Computed values

Calculations on orthorhombic Al<sub>2</sub>NbO<sub>8</sub>Ta (Immm, #71) with r²SCAN yield a unit cell volume of 247.6 Å³, a number of atoms in the cell of 24 and a volume per atom of 10.32 Å³.
With r²SCAN, we obtain for LaSnSi (Cmcm) a unit cell volume of 324.0 Å³ and a number of formula units Z of 4.